Simulation summary

At the DFT (LDA) level, MnPd (P4/mmm) shows a calculated band gap of 0.0 eV.

At the DFT (r2SCAN) level, Y3ONS2 (C2/m) (at 600 K) shows a lattice component of thermal conductivity (κl) of 3.7 W/mK, a phonon thermal conductivity of the isotopically pure crystal of 3.7 W/mK, a lattice thermal conductivity at a grain size of 100 nm of 2.8 W/mK, a lattice component of thermal diffusivity of 1.8 mm²/s, a heat capacity at constant volume (Cv) of 2.04 MJ/(m³ K) and an anharmonic phonon linewidth as a percentage of phonon frequency (weighted by heat capacity) of 2.6.

At the r²SCAN+rVV10 level, LaPdBi (P6₃/mmc) shows a shortest Pd–Bi distance of 2.73 Å and a shortest La–Pd distance of 3.41 Å.

At the r²SCAN+rVV10 level, ZrGe2F8 (C2/m) shows a layer thickness d (between outermost atomic centres) of 2.81 Å, a bulk interlayer spacing of 4.94 Å and a nearest atom-pair distance across the interlayer gap of 2.95 Å.